DFT results

## 1:2 ordered perovskite Ba₃NiNb₂O₉, (011̄2) slab, terminated by a half-occupied layer of O over Ba, from the bulk band edges
r²SCAN+U results
E_vac − E_VBM: 5.63 eV

## monoclinic Al₄Si₂O₈(OH)F₃ (No. 7)
DFT-r2SCAN results
electron effective mass m* along a direction tilted 12° from the reciprocal axis a*: 0.45 m_e
conduction-band effective mass normal to that direction: 0.46 m_e

## hexagonal Y₂ScCu₁₅ (No. 191)
DFT-r2SCAN results
total magnetic moment per atom: 0.00 μB/atom

## tetragonal Na₂BaSnTe₄ (No. 121)
r²SCAN+rVV10 results
bulk modulus: 26 GPa